Computed values

When cubic ZrTaV4 [F-43m, No. 216] is calculated with r²SCAN, the density of states within about 0.4 eV of the Fermi energy is 1.625 states/eV per atom.

We ran HSE06 on an arsenic substitutional on indium (As_In) in tetragonal indium monobismuthide [P4/nmm, No. 129] (substituted fraction x = 1/16) and found that its density of states within about 0.4 eV of the Fermi energy is 0.299 states/eV per atom.

We ran HSE06 on a zinc substitutional on copper (Zn_Cu) (site 2 of 3) in monoclinic Co2NiCu3Al6 [Cm, No. 8] (substituted fraction x = 1/9) and found that its density of states within about 0.4 eV of the Fermi energy is 0.187 states/eV per atom, its spin polarisation near the Fermi level is -14.55 % and its largest single-site spin moment (m_max) is 1.478 Bohr magnetons.

When a neutral yttrium-on-palladium antisite defect (Y_Pd) (4-fold site) in tetragonal Y2Pd3CuGa4 [P-4m2, No. 115] (supercell size: 30 atoms) is calculated with BEEF-vdW, the density of states within about 0.4 eV of the Fermi energy is 0.547 states/eV per atom.